* BaY2F8 in C2/m: r2SCAN meta-GGA total spin moment per formula unit 0.00 μB
* Ba2CrNbS6 in Fm-3m: MS1 (remark: not the ground state) total spin moment per formula unit 3.00 μB
* Rb6K3Rh2O9 in P1: r2SCAN meta-GGA (remark: the magnetic order is undecided) total spin moment per formula unit 0.00 μB
* TiIrCo4 in F-43m: DFT-LDA total spin moment per formula unit 5.41 μB
* KO3 in I4/mcm: r2SCAN meta-GGA total spin moment per formula unit 0.00 μB
* CrAsTe3 in Pmc21: r2SCAN+rVV10 total spin moment per formula unit 0.00 μB
* GdB2C2 in P4/mbm: r2SCAN meta-GGA total spin moment per formula unit 0.00 μB
* HfCoNiPt in Pmmm: r2SCAN meta-GGA total spin moment per formula unit 0.87 μB